Simulation summary

RbTlClF (No. 156) by r2SCAN+rVV10 => heat of formation -2.02 eV atom⁻¹
Ag3Sb3O6(PO4)2 (No. 14) by DFT (r2SCAN) => band-gap shift per unit pressure 52.5 meV/GPa, calculated dE_g/d ln V -6.05 eV, calculated V(∂E_g^dir/∂V) -5.88 eV, modulus of hydrostatic compression 115 GPa
Sr2SnTe3 (Immm), electrons by r2SCAN with spin–orbit coupling => peak thermoelectric power factor per relaxation time at room temperature 24 ×10¹⁰ W/(m K² s), peak thermoelectric power factor per relaxation time at 600 K 56 ×10¹⁰ W/(m K² s), peak thermoelectric power factor per relaxation time at 900 K 89 ×10¹⁰ W/(m K² s)
Fr2NiPo2 (Immm) by hybrid DFT (HSE06) => calculated bandgap energy 1.16 eV
GaTi2S4 (Fd-3m) by DFT (r2SCAN) => n(Ga 4s) per atom summed over filled states 1.0, occupied Ga 4s band center relative to the Fermi level -9.41 eV, n(Ga 4p) per atom summed over filled states 1.6, n(Ti 3d) per atom summed over filled states 2.8, occupied Ti 3d band center relative to the Fermi level -2.66 eV, n(S 3p) per atom summed over filled states 4.7
Nb2WMo (F-43m) by DFT (r2SCAN) => absorptive part of the interband relative permittivity at 3 eV 22, absorptive part of the interband relative permittivity at 5 eV 24
Ra3Sc4O9 (No. 166) by hybrid DFT (HSE06) => calculated direct band gap 5.21 eV, calculated band gap with SOC 4.99 eV, calculated minimum direct band gap with spin-orbit coupling 5.11 eV
Rb2HgPtBr6 (No. 225) by r2SCAN+rVV10 => perceptual lightness L* 56, CIE 1976 a* coordinate 15, CIE 1976 b* coordinate 11, chroma C* 19
CsZnAlF6 (P312) by DFT-PBEsol => lowest q = 0 optical phonon frequency ν_opt (minus sign if imaginary) 58.39 1/cm, relative permittivity ε_r (electronic contribution, averaged over directions) 2.058, direction-averaged n(0) 1.435, double refraction (n_e − n_o) -0.014
CaCoP (No. 129) by r2SCAN+rVV10 => magnetization 0.11 T, spin polarisation at the Fermi level 34 %
SrAuAl2Ge (I4mm), at 0.5 GPa by LAK => density of states N(E) averaged over approximately E_F ± 0.2 eV 0.230 states/eV per atom
Mg2HgTe3 (Cc) by DFT (r2SCAN) => modulus of elasticity in shear 14 GPa, Young's modulus 36 GPa
NiPd2Al3 (No. 123) by DFT (r2SCAN) => volume-normalised absorption cross-section of a small spherical particle in water over 400–700 nm 28 μm²/μm³, volume-normalised absorption cross-section of a small spherical particle in water over 700–1350 nm 3.6 μm²/μm³
LuBiO4 (No. 88) by DFT (r2SCAN) => EFG tensor eigenvalue V_zz for Lu 2.20 ×10²¹ V/m², η of the EFG at Lu 0.00, Lu NQCC (absolute value) 185 MHz, highest-frequency Lu NQR line 39.7 MHz, EFG tensor eigenvalue V_zz for Bi 19.0 ×10²¹ V/m², η of the EFG at Bi 0.00
cubic BaFeO3 (Pm-3m), Ni substituting for Fe, 1 in 7 by hybrid DFT (HSE06) (remark: doubtful: the cells may differ in a second way, such as a distortion that only some of them made, so their differences needn't come from the stated change) => density of states N(E) averaged over approximately E_F ± 0.4 eV 0.072 states/eV per atom, spin polarization near the Fermi level 97.76 %, largest local spin magnetic moment μ_spin 3.313 μB
Y4RuCl4 (No. 15) by r2SCAN+rVV10 shifted to the HSE06 gap => n_∞ 3.01, high-frequency dielectric constant 9.04, index of refraction n for 589 nm light 3.32, double refraction at long wavelengths 0.152, Δn(589 nm) 1.074, photon energy hν at the 1 per micron onset of direct absorption 1.29 eV
ZrCoSn (P-62m) by DFT (r2SCAN) => electronic DOS at the Fermi energy 0.22 per eV per atom
MgAl2S4 (magnesium thioaluminate) (No. 166) by r2SCAN+rVV10 => energy above the ground-state hull 38 meV/atom, atomisation energy per atom 4.46 eV atom⁻¹, ρ_calc 2.39 g/cm³
titanium tin carbide MAX phase by PBEsol with spin–orbit coupling => dimensionless electron–phonon coupling (EPC) strength λ 0.24, share of the total EPC constant due to the three lowest-frequency phonon branches 14 %, superconducting transition temperature 0.00 K, superconducting critical temperature T_c (anisotropic calculation) 0.00 K, γ (with electron-phonon mass enhancement) 5.1 mJ/(K² mol of formula units), total DOS at the Fermi level (both spins) 0.43 per eV per atom
amorphous Si44Te56 by r2SCAN+rVV10 (remark: a learned potential made the glass) => volumetric mass density 4.153 g/cm³, Young's modulus 23.368 GPa, average coordination number 2.890, bond length averaged over all bonds 2.499 Å, energy of formation ΔE_f 0.044 eV atom⁻¹
ScPd5Au6 (No. 71) by DFT (r2SCAN) => calculated bandgap energy 0.00 eV
Ni6OF11 (No. 38) by r2SCAN+U => E(VB) − E(VB−1) in the spin channel of the valence-band maximum 0.35 eV
monolayer BiTeBr stacked on monolayer Sb2Te3 by r2SCAN+rVV10 (remark: unreliable, as it has next to no gap) => interlayer binding energy 11.41 meV Å⁻², interface spacing 3.532 Å
C14H20BN (No. 11) by r2SCAN+rVV10 => density of states effective mass for electrons 8.7 m_0, conduction-band effective DOS at room temperature 6.5e+20 per cm³, energy separation to the next conduction band 0.00 eV, hole effective mass 2.5 m_0, m*_DOS,h 4.6 m_0, effective density of states in the valence band at room temperature 2.5e+20 per cm³
Cu31O16 (No. 166) by DFT (r2SCAN) => net spin moment 0.00 μ_B/atom
Ag4Pt4Bi (No. 139) by r2SCAN-L => density of states N(E) averaged over approximately E_F ± 0.2 eV 0.502 states/eV per atom
Ca2ZnSb2 (No. 62) by r2SCAN+rVV10 shifted to the HSE06 gap => n_∞ 3.36, high-frequency dielectric constant 11.3, index of refraction n for 589 nm light 4.28, double refraction at long wavelengths 0.089, Δn(589 nm) 0.376, photon energy hν at the 1 per micron onset of direct absorption 0.90 eV
Rh3InSnSe2 (No. 166), valence-band holes by r2SCAN with spin–orbit coupling (remark: The undoped crystal's own electrons and holes change the coefficient by 10 μV/K or more up to 10²⁰ per cm³ at 300 K, up to 10²¹ at 600 K and up to 10²¹ at 900 K, and the second set's often at heavier doping and lower temperature too. Those values, of which some even have their sign reversed, hang on the overlap, and on giving electrons and holes the same relaxation time. r2SCAN can close a real gap. HSE06 gives these bands no gap) => peak thermoelectric power factor per relaxation time at room temperature 2.9 ×10¹⁰ W/(m K² s), peak thermoelectric power factor per relaxation time at 600 K 6.1 ×10¹⁰ W/(m K² s), peak thermoelectric power factor per relaxation time at 900 K 7.7 ×10¹⁰ W/(m K² s)
Sc2Al (P63/mmc) by DFT (r2SCAN) => heat of formation -0.37 eV atom⁻¹
ScZr2Zn5 (No. 139) by DFT (r2SCAN) => product of resistivity and electron mean free path along the least favourable axis 28.2 ×10⁻¹⁶ Ω m²
Rh2Ge/BP(001) by r2SCAN with HSE06 band edges (remark: this method failed a lab check: a barrier's change between two contacts on one III–V crystal; this method failed a lab check: a barrier's change between two nitrides or other such compounds on Si or Ge) => n-type barrier height 1.45 eV, p-type barrier height 0.50 eV
V3O2F5 (No. 71) by r2SCAN+U shifted to the HSE06 gap => n_∞ 1.64, high-frequency dielectric constant 2.68, index of refraction n for 589 nm light 1.68, double refraction at long wavelengths 0.164, Δn(589 nm) 0.199, photon energy hν at the 1 per micron onset of direct absorption 3.03 eV